Calculated properties

Formula; Symmetry; Method; Result
Mn3Cr3Sn2O16; Cm; HSE06; "sizes of the largest moments within atomic spheres (Mn) 2.67 μB; sizes of the largest moments within atomic spheres (Cr) 1.73 μB"
MnAmSbO6; No. 163; HSE06; "sizes of the largest moments within atomic spheres (Am) 5.45 μB; sizes of the largest moments within atomic spheres (Mn) 2.69 μB"
CsAgMnBr4; No. 11; HSE06; sizes of the largest moments within atomic spheres (Mn) 4.39 μB
CsSrTiI6; No. 1; HSE06; sizes of the largest moments within atomic spheres (Ti) 0.93 μB
BaYOsO6; No. 149; HSE06; sizes of the largest moments within atomic spheres (Os) 0.42 μB
Ag(BF4)2; No. 12; HSE06; sizes of the largest moments within atomic spheres (Ag) 0.67 μB
Rb2MoCl6; R-3m; HSE06; sizes of the largest moments within atomic spheres (Mo) 1.39 μB
C5H11CuNO7S; P21; HSE06; sizes of the largest moments within atomic spheres (Cu) 0.76 μB
K3Na3NiF8; No. 166; HSE06; sizes of the largest moments within atomic spheres (Ni) 1.76 μB
Rb2U3NbO12; No. 12; HSE06; sizes of the largest moments within atomic spheres (U) 0.86 μB
MgMnTi2O6; No. 146; HSE06; sizes of the largest moments within atomic spheres (Mn) 4.16 μB
Li6CoBr6Cl2; No. 166; HSE06; sizes of the largest moments within atomic spheres (Co) 2.68 μB
Sr2NiPdO5; No. 36; HSE06; sizes of the largest moments within atomic spheres (Ni) 1.62 μB
C4H4Mn3O10P2; No. 2; HSE06; sizes of the largest moments within atomic spheres (Mn) 4.23 μB
ordered Ni3Sb0.5As0.5; No. 123; HSE06; "sizes of the largest moments within atomic spheres (Ni) 0.86 μB; sizes of the largest moments within atomic spheres (As) 0.12 μB"
MnCr2WO8; Cmmm; HSE06; "sizes of the largest moments within atomic spheres (Mn) 2.62 μB; sizes of the largest moments within atomic spheres (Cr) 2.36 μB"
Mg3Ti2VN6; No. 2; HSE06; sizes of the largest moments within atomic spheres (V) 0.76 μB
Li2Ni3(P2O7)2; No. 14; HSE06; sizes of the largest moments within atomic spheres (Ni) 1.75 μB
SrPt2O6; No. 162; HSE06; "sizes of the largest moments within atomic spheres (Pt) 0.32 μB; sizes of the largest moments within atomic spheres (O) 0.18 μB"
RbPb2VCl8; No. 10; HSE06; sizes of the largest moments within atomic spheres (V) 1.76 μB
Cs3Sr(AsO4)2; No. 12; HSE06; sizes of the largest moments within atomic spheres (O) 0.40 μB
Ba2CuO2F2; No. 139; HSE06; sizes of the largest moments within atomic spheres (Cu) 0.64 μB
C7H5CuN3O2; No. 62; HSE06; sizes of the largest moments within atomic spheres (Cu) 0.71 μB
Ba2SbO5; No. 62; HSE06; sizes of the largest moments within atomic spheres (O) 0.40 μB
CoSc6Se5; No. 12; HSE06; "sizes of the largest moments within atomic spheres (Co) 1.18 μB; sizes of the largest moments within atomic spheres (Sc) 0.15 μB"
Ti4O3N; Pm-3m; HSE06; sizes of the largest moments within atomic spheres (Ti) 1.04 μB
RbLaCo2Cl8; No. 148; HSE06; sizes of the largest moments within atomic spheres (Co) 2.57 μB
C26H30Cu2N4O10; No. 2; HSE06; sizes of the largest moments within atomic spheres (Cu) 0.76 μB
KV(CO3)2; P-1; HSE06; sizes of the largest moments within atomic spheres (V) 1.55 μB
NaAg2NiF6; P21/c; HSE06; "sizes of the largest moments within atomic spheres (Ni) 1.77 μB; sizes of the largest moments within atomic spheres (Ag) 0.33 μB; sizes of the largest moments within atomic spheres (F) 0.14 μB"
Lu2MgFeO6; No. 2; HSE06; "sizes of the largest moments within atomic spheres (Fe) 3.25 μB; sizes of the largest moments within atomic spheres (O) 0.12 μB"
C10H6Br2Cl4CuN2; No. 15; HSE06; sizes of the largest moments within atomic spheres (Cu) 0.68 μB